{"compound": "RbBaCO3F", "space_group": "#187", "method": "DFT-LDA", "lowest zone-center optical phonon frequency (negative if imaginary) [cm^-1]": -42.28, "average electronic part of the relative permittivity": 2.513, "n_∞ (orientational average)": 1.585, "Δn (n_e − n_o)": -0.116}
{"compound": "LiLuMnO3", "space_group": "#63", "method": "r²SCAN+U", "number of electrons in occupied 5d states per Lu atom": 1.2, "occupied Lu 5d band centre relative to the VBM [eV]": -3.56, "number of electrons in occupied 4f states per Lu atom": 14, "occupied Lu 4f band centre relative to the VBM [eV]": -3.65, "number of electrons in occupied 3d states per Mn atom": 5.2, "occupied Mn 3d band centre relative to the VBM [eV]": -2.63}
{"compound": "1T-tantalum(IV) selenide", "method": "r²SCAN+D3(BJ)", "D_calc [g/cc]": 8.508, "average nearest-neighbor distance ⟨d_NN⟩ [Å]": 2.592, "length of lattice vector a [Å]": 3.486, "lattice parameter c [Å]": 6.285, "average nearest-neighbor distance around Ta (CN = 6) [Å]": 2.592, "experiment": "density = 8.569 g/cm³ (1T), a = 3.48 Å (CdI2 type)"}
{"compound": "cubic MgS (100)/orthorhombic MgSiN2 (010) junction", "method": "r²SCAN+rVV10", "separation work [J/m²]": 1.97, "minimum interfacial distance [Å]": 2.05, "dipole potential step across the interface [eV]": -0.344}
{"compound": "diuranium trinitride", "space_group": "#164", "method": "r2SCAN meta-GGA", "real part of the dielectric function at 633 nm": 8.4, "optical dielectric constant (imaginary part, 633 nm)": 3.7}
{"compound": "Sr2TiF7", "space_group": "#14", "method": "HSE06 hybrid DFT", "calculated E_gap [eV]": 3.3}
{"compound": "In3AlAs4", "space_group": "R3m", "method": "DFT-LDA", "lowest zone-center optical phonon frequency (negative if imaginary) [cm^-1]": 36.53}
{"compound": "CaCo2P2", "space_group": "#164", "method": "r2SCAN meta-GGA", "⟨q_Bader⟩(Ca) [e]": 1.37, "⟨q_Bader⟩(Co) [e]": 0.11, "⟨q_Bader⟩(P) [e]": -0.79}
{"compound": "dicalcium ruthenate", "space_group": "#64", "method": "r2SCAN meta-GGA", "current spin polarization [%]": -100}
{"compound": "bixbyite In2O3", "space_group": "Ia-3", "method": "r2SCAN meta-GGA", "number of electrons in occupied 5s states per In atom": 0.6, "occupied In 5s band centre relative to the VBM [eV]": -4.48, "number of electrons in occupied 5p states per In atom": 0.7, "occupied In 5p band centre relative to the VBM [eV]": -2.67, "number of electrons in occupied 2p states per O atom": 4.9, "occupied O 2p band centre relative to the VBM [eV]": -1.90}
{"compound": "Fe4Ni2Pt", "space_group": "#65", "method": "r2SCAN meta-GGA", "net magnetic moment μ [μ_B/atom]": 1.9}
{"compound": "TiCrC", "space_group": "#189", "method": "r2SCAN meta-GGA", "E_f [eV/atom]": -0.4}